Calculated properties

At the r²SCAN level, K2Ga2O(BO3)2 (P321) shows a Kurtz–Perry effective second-harmonic generation coefficient d_KP of 0.38 pm/V, a maximum SHG coefficient d for parallel pump and harmonic polarizations of 0.55 pm/V and a Miller's delta of 0.105 pm/V.

At the r²SCAN level, hexagonal Li2BaSiO4 (P6_3cm) shows a Kurtz–Perry effective second-harmonic generation coefficient d_KP of 0.87 pm/V, a maximum SHG coefficient d for parallel pump and harmonic polarizations of 2.04 pm/V and a Miller's delta of 0.123 pm/V.

At the r²SCAN level, tetragonal Ag2ZnSiSe4 (I-4) shows a Kurtz–Perry effective second-harmonic generation coefficient d_KP of 23.5 pm/V, a maximum SHG coefficient d for parallel pump and harmonic polarizations of 32.1 pm/V and a Miller's delta of 0.106 pm/V.

According to r²SCAN, rhombohedral KBe2(BO3)F2 (R32) has a Kurtz–Perry effective second-harmonic generation coefficient d_KP of 0.37 pm/V, a maximum SHG coefficient d for parallel pump and harmonic polarizations of 0.54 pm/V and a Miller's delta of 0.246 pm/V.

According to r²SCAN, triclinic Ba(PF6)2 (P1) has a Kurtz–Perry effective second-harmonic generation coefficient d_KP of 0.28 pm/V, a maximum SHG coefficient d for parallel pump and harmonic polarizations of 0.41 pm/V and a Miller's delta of 0.324 pm/V.

According to r²SCAN, orthorhombic ordered W0.5Mo0.5Se2 (Cmm2) has a Kurtz–Perry effective second-harmonic generation coefficient d_KP of 6.89 pm/V, a maximum SHG coefficient d for parallel pump and harmonic polarizations of 11.0 pm/V and a Miller's delta of 0.005 pm/V.

According to r²SCAN, monoclinic BiSiF7 (P2_1) has a Kurtz–Perry effective second-harmonic generation coefficient d_KP of 0.19 pm/V, a maximum SHG coefficient d for parallel pump and harmonic polarizations of 0.32 pm/V and a Miller's delta of 0.066 pm/V.

At the r²SCAN level, monoclinic SrHfGe2O7 (C2) shows a Kurtz–Perry effective second-harmonic generation coefficient d_KP of 0.84 pm/V, a maximum SHG coefficient d for parallel pump and harmonic polarizations of 1.15 pm/V and a Miller's delta of 0.063 pm/V.

According to r²SCAN, triclinic InSe3 (P1) has a Kurtz–Perry effective second-harmonic generation coefficient d_KP of 50.8 pm/V, a maximum SHG coefficient d for parallel pump and harmonic polarizations of 95.2 pm/V and a Miller's delta of 0.142 pm/V.

At the r²SCAN level, tetragonal YCu2ScO2Se2 (P4mm) shows a Kurtz–Perry effective second-harmonic generation coefficient d_KP of 25.6 pm/V, a maximum SHG coefficient d for parallel pump and harmonic polarizations of 30.2 pm/V and a Miller's delta of 0.080 pm/V.

According to r²SCAN, rhombohedral Zn3Al2Se6 (R3) has a Kurtz–Perry effective second-harmonic generation coefficient d_KP of 7.98 pm/V, a maximum SHG coefficient d for parallel pump and harmonic polarizations of 14.4 pm/V and a Miller's delta of 0.073 pm/V.

According to r²SCAN, orthorhombic ordered ZnTe0.8S0.2 (Imm2) has a Kurtz–Perry effective second-harmonic generation coefficient d_KP of 34.5 pm/V, a maximum SHG coefficient d for parallel pump and harmonic polarizations of 51.4 pm/V and a Miller's delta of 0.127 pm/V.

According to r²SCAN, CaAl2Si2O8 (P21) has a Kurtz–Perry effective second-harmonic generation coefficient d_KP of 0.10 pm/V, a maximum SHG coefficient d for parallel pump and harmonic polarizations of 0.14 pm/V and a Miller's delta of 0.029 pm/V.

At the r²SCAN level, rhombohedral Cs4SrSn3Se9 (R3) shows a Kurtz–Perry effective second-harmonic generation coefficient d_KP of 17.2 pm/V, a maximum SHG coefficient d for parallel pump and harmonic polarizations of 28.7 pm/V and a Miller's delta of 0.288 pm/V.

At the r²SCAN level, monoclinic InAs3O9 (Cc) shows a Kurtz–Perry effective second-harmonic generation coefficient d_KP of 1.50 pm/V, a maximum SHG coefficient d for parallel pump and harmonic polarizations of 2.12 pm/V and a Miller's delta of 0.183 pm/V.

According to r²SCAN, Y2WO6 (P212121) has a Kurtz–Perry effective second-harmonic generation coefficient d_KP of 0.19 pm/V, a maximum SHG coefficient d for parallel pump and harmonic polarizations of 0.27 pm/V and a Miller's delta of 0.005 pm/V.